Computed values

We ran a learned potential, on slabs that it relaxed and DFT didn't on Bi$_{2}$MnHo$_{6}$ (No. 189) (face: (0 0 1)) and found that its Wulff-averaged surface energy from slabs optimized by a machine learning interatomic potential without DFT relaxation is 1.08 J/m^2, its Wulff area fraction of the main facet family from slabs relaxed with a machine-learning potential but not with DFT is 40 %, its equilibrium crystal shape (ECS) flatness (slabs relaxed by ML potential, not DFT) is 1, its elongation of the Wulff construction from slabs optimized with a machine learning interatomic potential but not with DFT is 1.15, its equilibrium morphology sphericity (slabs optimised by ML potential, not by DFT) is 0.96 and its area fraction of {001} facets in the Wulff shape (MLIP-relaxed slabs, no DFT relaxation) is 6 %.